Computed values

DFT (r2SCAN) predicts that Ba<sub>2</sub>CuS<sub>3</sub> in No. 71 has a minimum over directions of the phonon-limited resistivity ρ at 300 K (r2SCAN, with SOC correction if any) of 20.37 μΩ cm.

DFT (r2SCAN) predicts that Mg<sub>2</sub>Cu<sub>3</sub>Zn in No. 166 (spin-orbit: if heavy) has a minimum over directions of the phonon-limited resistivity ρ at 300 K (r2SCAN, with SOC correction if any) of 4.10 μΩ cm, a resistivity along the most resistive direction divided by that along the least resistive (r²SCAN, any spin-orbit correction included) of 1.30, a phonon contribution to the electrical resistivity at 77 K (Ziman formula) of 0.71 μΩ cm, a relative increase in electron-phonon resistivity with temperature at 300 K in r²SCAN (spin-orbit correction included, if any) of 0.366 % per K, an electron transport relaxation time τ<sub>tr</sub> at 300 K (Drude model, r2SCAN, incl. any SOC correction) of 17.4 fs and a plasma frequency ω<sub>p</sub> (r²SCAN, with any spin-orbit correction) of 7.62 eV.

DFT (r2SCAN) gives Zr<sub>2</sub>O in No. 162 (spin-orbit: if heavy) a minimum over directions of the phonon-limited resistivity ρ at 300 K (r2SCAN, with SOC correction if any) of 26.90 μΩ cm, a resistivity along the most resistive direction divided by that along the least resistive (r²SCAN, any spin-orbit correction included) of 2.59, a phonon contribution to the electrical resistivity at 77 K (Ziman formula) of 5.94 μΩ cm, a relative increase in electron-phonon resistivity with temperature at 300 K in r²SCAN (spin-orbit correction included, if any) of 0.381 % per K, an electron transport relaxation time τ<sub>tr</sub> at 300 K (Drude model, r2SCAN, incl. any SOC correction) of 16.7 fs and a plasma frequency ω<sub>p</sub> (r²SCAN, with any spin-orbit correction) of 2.54 eV.

DFT (r2SCAN) predicts that C49 TiSi<sub>2</sub> has a minimum over directions of the phonon-limited resistivity ρ at 300 K (r2SCAN, with SOC correction if any) of 13.06 μΩ cm.